crystal & symmetry & case & method & remark & result \\
\hline
Pu$_{2}$Br$_{4}$F & R$\bar{3}$m, rhombohedral & - & r2SCAN+U & - & real part of the relative permittivity at 633 nm 4.6; ε″(633 nm) 0.28 \\
Ra$_{2}$YbMoO$_{6}$ & R$\bar{3}$m, rhombohedral & - & r2SCAN+U & - & calculated energy gap for the semiconducting spin direction 2.48 eV \\
Ti$_{5}$Ge$_{3}$/AlGaSb$_{2}$(001) Schottky junction & - & - & r²SCAN & - & interfacial energy per unit area (γ$_{int}$) 0.95 J/m^2 \\
(001) Cs$_{4}$Mn$_{3}$Cl$_{10}$ surface & I4/mmm, tetragonal & - & the study of adsorption in HSE06 (starting from r2SCAN's structures) & - & HSE06 adsorption energy of CO -0.05 eV \\
La$_{8}$Ir$_{4}$Ag & C2/m, monoclinic & - & r²SCAN & - & plasma frequency ω$_{p}$ 2.09 eV; r.m.s. Fermi speed 2.70 ×10⁵ m/s; product of resistivity and mean free path 32.6 ×10⁻¹⁶ Ω m²; ħω_p,min 1.90 eV; largest principal plasma frequency 2.24 eV; product of bulk resistivity and mean free path (ρ$_{0λ}$) along the optimal axis 30.3 ×10⁻¹⁶ Ω m² \\
La$_{2}$NbIr$_{4}$Si$_{3}$ & P$\bar{4}$m2, tetragonal & - & r²SCAN & - & EFG tensor eigenvalue V$_{zz}$ for La 8.28 ×10²¹ V/m²; lanthanum electric field gradient (EFG) asymmetry parameter 0.35; absolute value of the nuclear quadrupole coupling constant of lanthanum 41.2 MHz; highest nuclear quadrupole resonance frequency of lanthanum 8.72 MHz; EFG tensor eigenvalue V$_{zz}$ for Nb 5.38 ×10²¹ V/m²; niobium electric field gradient (EFG) asymmetry parameter 0.00 \\
Rh(O2)F4 & P-1 & - & r2SCAN+rVV10 & - & density of states effective mass for electrons 8.0 mₑ; effective density of states in the conduction band at room temperature 5.6e+20 per cm³; separation between the lowest conduction band and the next one of the same spin 0.87 eV; effective hole mass 4.3 mₑ; hole density-of-states effective mass 11 mₑ; effective DOS N$_{v}$ (T = 300 K) 9.3e+20 per cm³ \\
Rh$_{3}$CuTi$_{4}$ & P4/mmm, tetragonal & - & GGA-PBEsol & without LO-TO splitting & highest-frequency Γ mode without LO–TO splitting 281 cm⁻¹ \\
CeYCl5 & P21/m & - & r2SCAN+U & - & distance to the convex hull 2 meV/atom; density ρ 3.66 g/cm³ \\
Zn$_{2}$Sn$_{2}$Sb$_{3}$P & C2, monoclinic & - & r²SCAN & - & calculated band gap 0.3 eV \\
La$_{2}$Ir$_{4}$GeP$_{3}$ & P$\bar{4}$m2, tetragonal & - & r²SCAN & - & elastic stiffness C11 250 GPa; elastic stiffness C12 149 GPa; elastic stiffness C13 139 GPa; elastic stiffness C33 291 GPa; elastic stiffness C44 94.0 GPa; elastic stiffness C66 79.0 GPa \\
Hf3ZrO8 & I-42m & interstitial Zr & HSE & further charges may be stable & (3+/2+) charge transition level above the VBM 3.80 eV; (3+/2+) charge transition level below the CBM 2.38 eV; (2+/+) charge transition level above the VBM 4.44 eV; (2+/+) charge transition level below the CBM 1.74 eV \\
NaFeGe$_{2}$O$_{6}$ pyroxene & - & T = 300 K & r2SCAN+U & - & 3rd-order/2nd-order force ratio in percent for thermal displacements with classical statistics 15; Γ$_{4ph}$ as a percentage of Γ$_{total}$ for heat-carrying phonons 15; coherences' conductivity κ$_{C}$ as a percentage of total lattice thermal conductivity 16 \\
Pd$_{5}$Au$_{5}$In$_{2}$ & C2/m, monoclinic & - & r²SCAN & - & average Bader charge of Pd -0.14 e; average Bader charge of Au -0.23 e; average Bader charge of In 0.93 e \\
Al$_{6}$Ge$_{5}$ & R$\bar{3}$c, rhombohedral & - & r²SCAN & - & volume 20 Å3/atom \\
Na$_{3}$BiNp$_{2}$Se$_{6}$ & C2/m, monoclinic & - & r2SCAN+rVV10 & - & distance to the convex hull 2 meV/atom; cohesive energy E$_{c}$ 4.11 eV per atom; density ρ 6.37 g/cm³; formation energy E$_{f}$ calculated with spin–orbit coupling (SOC) -1.348 eV per atom \\
(011) Ce$_{3}$CI$_{5}$ surface & P$\bar{1}$, triclinic & I-terminated, with I, I, Ce, Ce and CeI beneath & r²SCAN & - & γ$_{surf}$ 0.1 J/m^2 \\
(101) BiInS$_{3}$ surface & P2$_{1}$/m, monoclinic & S-terminated, with S and In beneath, from the bulk band edges & r2SCAN+rVV10 & - & E$_{vac}$ − E$_{VBM}$ 6.3 eV \\
Sr$_{3}$Ag$_{4}$Sb$_{4}$ & Immm, orthorhombic & - & r2SCAN+rVV10 & - & imaginary part of the interband dielectric function at 3 eV 19; imaginary part of the interband dielectric function at 5 eV 5.4 \\
CdHg$_{3}$STe$_{3}$ & Pmm2, orthorhombic & Ag-for-Cd substitution (Ag$_\text{Cd}$), 1/4 substitution & HSE & doubtful: it includes the strain energy of another functional's geometry & energy of substitution 1.5 eV \\
Mg$_{2}$Cr$_{3}$TiS$_{8}$ & R$\bar{3}$m, rhombohedral & - & r2SCAN with spin–orbit coupling & - & spin contribution to the magnetization 0.43 T \\
barium phosphate & R$\bar{3}$m, rhombohedral & - & r²SCAN & - & mean Bader basin volume V$_{Bader}$ of Ba 22.6 Å³; mean Bader basin volume V$_{Bader}$ of P 2.8 Å³; mean Bader basin volume V$_{Bader}$ of O 14.8 Å³ \\
ZnGaAlSe$_{4}$ & I$\bar{4}$, tetragonal & - & r²SCAN & - & centre wavenumber of the strongest Raman band 140 cm⁻¹; Raman peak area percent (strongest line) 64; Raman efficiency of the strongest peak 1900 ×10⁻⁹ per cm per sr; Raman scattering efficiency integrated over the whole spectrum 2900 ×10⁻⁹ per cm per sr; Tr(ε$_{∞}$)/3 6.14 \\
ZnBe$_{3}$O$_{4}$ & I$\bar{4}$2m, tetragonal & T = 300 K & r²SCAN & - & phonon frequency below which 50% of the heat is carried 101 cm⁻¹; phonon frequency below which 90% of the heat is carried 423 cm⁻¹ \\